{"compound": "C12H8Br2AuN4", "space_group": "P-1, #2", "method": "r²SCAN", "unit-cell volume (27 atoms) [Å³]": 360.4}
{"compound": "Sr3MgO4", "space_group": "Pm-3m", "method": "SevenNet-0 (machine-learned potential)", "unit cell volume [Å³]": 128.5, "number of atoms in the cell": 8}
{"compound": "HfNbN2", "space_group": "Cm, #8", "method": "PET-OMAD-S (machine-learned potential)", "cell volume (Z = 6) [Å³]": 263.0}
{"compound": "Zr2NbSe2Te4", "space_group": "P3m1", "method": "rev-vdW-DF2", "unit cell volume (9 atoms) [Å³]": 241.8}
{"compound": "IrAgCu2Al4", "space_group": "Cmm2, #35", "method": "PET-OMat-S (machine-learned potential)", "cell volume V [Å³]": 228.8, "number of atoms in the cell": 16}
{"compound": "HfTi2Pt9", "space_group": "P-3m1, #164", "method": "r²SCAN", "cell volume (12 atoms) [Å³]": 185.1}
{"compound": "PtGe2 (platinum digermanide)", "space_group": "Pnnm, #58", "method": "r²SCAN+rVV10", "unit cell volume (6 atoms) [Å³]": 104.9}
{"compound": "BP3", "space_group": "R-3m, #166", "method": "r²SCAN", "cell volume V (hexagonal axes, Z = 6) [Å³]": 428.2, "volume per atom [Å³]": 17.84}